First-principles data

SnNiCuAu (F-43m) by PET-OMat-S (machine-learned potential) → unit cell volume 252.3 Å³, number of atoms in the cell 16
SrNi2As2O8 (R-3) by r2SCAN+U+rVV10 → unit cell volume (hexagonal axes) 460.2 Å³, number of formula units Z 3